Simulation summary

crystal  symmetry  functional  result
TiAlC₂  #123  PBEsol  density of electronic states g(E) within roughly 0.2 eV on either side of the Fermi level 0.519 states/eV per atom; average Fermi velocity 4.313 10⁵ m/s; Voigt–Reuss–Hill shear modulus 111.2 GPa; E_VRH 286.5 GPa; C11 393.5 GPa; C12 173.4 GPa
CaMnMo2O8  I-4m2  r2SCAN+U  modulus of the manganese nuclear quadrupole coupling e²Qq/h 31.7 MHz; highest Mn NQR frequency 9.50 MHz